Computed values

r2SCAN+rVV10 run on amorphous Ga–In–O (22.8 at.% Ga, 17.2 at.% In and 60 at.% O) (remark: a learned potential made the glass) finished: vibrational entropy at 300 K = 2.48 k_B per atom, zero-point energy = 66.4 meV/atom
DFT-r2SCAN run on Co₂P (dicobalt phosphide) [#225] finished: energy above hull = 0.0 meV/atom, cohesive energy = 4.73 eV/atom, states at Fermi level = 0.44 per eV per atom, unenhanced Sommerfeld coefficient = 3.15 mJ/(mol K²), density = 7.43 g/cm³; vs expt.: Co2P (Pnma): density 7.55 g/cm³ (X-ray)